| formula | space group | method | remark | result |
|---|---|---|---|---|
| La₃As₂Se | Immm | r2SCAN+rVV10 | - | magnetic moment per formula unit 0.00 μB |
| Cs2NaAuO2 | Ibam | r2SCAN meta-GGA | - | net moment per formula unit 0.00 μB |
| SmB₂C₂ | P4/mbm | DFT (PBEsol) | other calculations of this phase find no net moment | total spin moment per formula unit 5.58 μB |
| Mn₂SnO₄ (manganese orthostannate) | Imma | PBE+U | - | net magnetic moment per formula unit 0.00 μB |
| Ag8Hg3Sn4TaSe16 | P1 | r2SCAN+rVV10 | - | magnetic moment per formula unit 0.00 μB |
| CoTeO4 | P21/c | PBE+U | - | magnetic moment 0.00 μB/formula unit |
| Sc₂GeBr₂ | R3̄m | r2SCAN+rVV10 | - | magnetic moment 0.00 μB/formula unit |
| Zr₅Ge₃ | I4/mcm | r2SCAN meta-GGA | - | magnetic moment 0.00 μB/formula unit |
| AlGeTe | R3̄m | r2SCANh | - | total magnetic moment 0.00 μB/formula unit |
| Ba₃Al₂O₆ | I4/mmm | r2SCAN meta-GGA | - | magnetic moment 0.00 μB per formula unit |
| Tl₂CdSiS₄ | I4̄2m | r2SCAN+rVV10 | - | total magnetic moment per formula unit 0.00 μB |
| In2Ga4O9 | P-3c1 | r2SCAN meta-GGA | - | net magnetic moment 0.00 μB per formula unit |
| HgTe₃ | C2 | r2SCAN meta-GGA | - | magnetic moment per formula unit 0.00 μB |
| CoTcO4 | I41md | r2SCAN meta-GGA | - | magnetic moment 0.00 μB per formula unit |
| Mo₃Po₂S₄ | Cmcm | HSE06+D3 | - | net magnetic moment 0.00 μB per formula unit |
| Ge10Se3 | Im-3 | r2SCAN+rVV10 | - | total magnetic moment per formula unit 0.00 μB |